{"formula": "Hf4ON", "sg": "P21/c", "xc": "r2SCAN", "remark": "33% if the elements aren't told apart", "Wulff area fraction of the main facet family [%]": 26.3}
{"formula": "YZr2N3", "sg": "I4/mmm, no. 139", "xc": "r2SCAN", "remark": "100% if the elements aren't told apart", "Wulff area fraction of the main facet family [%]": 67}
{"formula": "CaCe3Se4", "sg": "C2/m, no. 12", "xc": "r2SCAN+rVV10", "remark": "100% if the elements aren't told apart", "Wulff area fraction of the main facet family [%]": 66}
{"formula": "Ti29O14N21", "sg": "R-3, no. 148", "xc": "r2SCAN", "Wulff area fraction of the main facet family [%]": 52, "flatness of the Wulff polyhedron": 2.59, "elongation of the crystal's equilibrium form": 1, "sphericity of the Wulff shape": 0.73, "formation energy at a particle size of 5 nm [eV atom⁻¹]": -2.260}
{"formula": "Nd5AlSe4", "sg": "I4/m, no. 87", "xc": "r2SCAN+rVV10", "remark": "89% if the elements aren't told apart", "Wulff area fraction of the main facet family [%]": 55}